Simulation summary

## BaMg6Au4 (P-6m2)
r2SCAN results
principal EFG component Vzz at the Ba site: -1.66 ×10²¹ V/m²
EFG asymmetry parameter η at the Ba site: 0.00
magnitude of e²qQ/h at the Ba site: 9.48 MHz
Ba NQR frequency ν_NQR (highest line): 4.74 MHz

## LaCu2Si (P63/mmc)
r2SCAN results
E_f: -0.42 eV atom⁻¹

## Sr6P3N (R-3)
r²SCAN with spin–orbit coupling results
remark: The undoped crystal's own electrons and holes change the coefficient by 10 μV/K or more up to 10¹⁸ per cm³ at 900 K, and the second set's often at heavier doping and lower temperature too. Those values hang on the gap, and on giving electrons and holes the same relaxation time. r2SCAN usually makes a gap too narrow; The holes are so heavy that they may hop rather than move in bands, which the calculation assumes
Seebeck coefficient Sa of the undoped material at 900 K: -632 uV/K
undoped thermopower at 900 K with ∇T along c: -656 uV/K

## AgAlO2 (I-42d)
r2SCAN results
principal EFG component Vzz at the O site: -1.72 ×10²¹ V/m²
EFG asymmetry parameter η at the O site: 0.36
magnitude of e²qQ/h at the O site: 1.07 MHz
O NQR frequency ν_NQR (highest line): 0.312 MHz

## AgCu3In (P-1), neutral Cu-on-In antisite, 30-atom cell, from the pure elements
HSE06 results
remark: doubtful: it includes the strain energy of another functional's geometry
E_f: 0.15 eV

## BaAgF4 (I4/mcm)
r2SCAN results
magnetic moment per atom: 0.00 μB/atom

## LiRaZr2F11 (I4/m)
r2SCAN results
principal EFG component Vzz at the Li site: 0.068 ×10²¹ V/m²
EFG asymmetry parameter η at the Li site: 0.00
magnitude of e²qQ/h at the Li site: 0.066 MHz
Li NQR frequency ν_NQR (highest line): 0.033 MHz
principal EFG component Vzz at the Ra site: -10.7 ×10²¹ V/m²
EFG asymmetry parameter η at the Ra site: 0.00

## HfMo2O8 (P-31c), neutral O vacancy, site 12i at 0.05 0.36 0.8, O-rich
r²SCAN+rVV10 results
E_f: 4.57 eV

## BaSbAs2 (C2/m)
r²SCAN+rVV10 results
average volume per atom: 29.6 A^3/atom

## Rb2KInI2Br2 (P2/m)
LAK results
average volume per atom: 43.8 A^3/atom

## NH4NO3-II
r²SCAN+rVV10 results
computed min. direct gap: 4.07 eV

## C12H10Br2O6 (P21/c)
r²SCAN with spin–orbit coupling results
spin splitting of the valence band: 0.00 meV
valence-band spin-splitting strength αv: 0.00 eV Å
conduction band spin-splitting energy: 0.00 meV
conduction band spin splitting parameter αc: 0.00 eV Å

## Ti5Mn4Sn (P4/mmm)
r2SCAN results
principal EFG component Vzz at the Sn site: -7.90 ×10²¹ V/m²
EFG asymmetry parameter η at the Sn site: 0.00

## Ca2BiGaO6 (P21/c), point defect Cr_Bi, in equilibrium with the competing phases the host would decompose into
r²SCAN with HSE06 band edges results
formation energy E_f of the defect with charge +2 for a Fermi level at the top of the valence band: -0.94 eV
formation energy E_f of the defect with charge +1 for a Fermi level at the top of the valence band: 0.22 eV
formation energy E_f of the defect with charge 0 for a Fermi level at the top of the valence band: 2.03 eV
formation energy E_f of the defect with charge -1 for a Fermi level at the top of the valence band: 4.29 eV
formation energy E_f of the defect with charge -2 for a Fermi level at the top of the valence band: 7.18 eV

## LiSrTeBr (R-3m)
r²SCAN+rVV10 shifted to the HSE06 gap results
refractive index for 589 nm light polarised normal to the c axis: 2.16
RI at 589 nm (along c): 2.14

## Ac2O3 (P-3m1)
r2SCAN results
root mean square atomic displacement (Ac, ∥ c, 298 K): 0.076 Å
√⟨u_⊥c²⟩ of Ac at 298 K: 0.077 Å
root mean square atomic displacement (O, ∥ c, 298 K): 0.106 Å
√⟨u_⊥c²⟩ of O at 298 K: 0.101 Å

## SrCuAlGe2 (I-4m2)
r2SCAN results
principal EFG component Vzz at the Sr site: 1.24 ×10²¹ V/m²
EFG asymmetry parameter η at the Sr site: 0.00
magnitude of e²qQ/h at the Sr site: 9.15 MHz
Sr NQR frequency ν_NQR (highest line): 1.53 MHz
principal EFG component Vzz at the Cu site: -1.50 ×10²¹ V/m²
EFG asymmetry parameter η at the Cu site: 0.00

## Mg5Ni3O8 (R-3m), T/K = 600
r²SCAN+U results
median MFP of heat-carrying phonons: 26 nm
v_median of heat-carrying phonons: 4.8 km/s
median heat-carrier lifetime: 5.8 ps

## CsSr2Nb3O10 (P4/mmm)
r2SCAN results
K/G: 1.80
speed of longitudinal sound waves: 5.72 km/s
shear wave velocity: 3.23 km/s
mean sound speed: 3.59 km/s
T_Debye: 434 K
minimum lattice thermal conductivity: 1.1 W/(m·K)

## Cu2GaGe3 (P-4m2)
PBEsol results
wavenumber of the lowest-lying optical phonon at the Brillouin zone centre (negative if imaginary): 23.87 cm-1
phonon-induced electrical resistivity parallel to the basal plane at room temperature: 13.18 μΩ·cm
e-ph resistivity at room temperature (I ∥ c): 12.39 μΩ·cm
electron-phonon mass enhancement parameter λ: 0.646
electron mean free path at room temperature: 7.563 nm

## LaIrC (P42/mmc)
r2SCAN results
ρλ product along the least favorable axis: 37.0 ×10⁻¹⁶ Ω m²

## CaMnOS (P63mc)
r2SCAN results
E above hull: 0.0 meV per atom
atomization energy per atom: 4.97 eV atom⁻¹
density: 3.34 g/cc

## Pt7Cu (Fm-3m)
PBEsol with spin–orbit coupling results
superconducting gap parameter Δ: 0.029 meV
London magnetic penetration depth: 38 nm
ξ: 2200 nm
renormalized Sommerfeld coefficient γ0(1 + λep): 32 mJ/(K² mol of formula units)
D(EF) including both spins: 1.23 per eV per atom
plasma energy ħω_p: 6.2 eV

## LaAlSe2 (Pm)
r²SCAN shifted to the HSE06 gap results
RI (long-wavelength limit): 3.38
electronic contribution to the dielectric constant: 11.4
n(589 nm): 4.27
static electronic birefringence: 0.513
optical birefringence at 589 nm: 0.480
energy at which direct absorption first reaches 1 per micrometre: 1.33 eV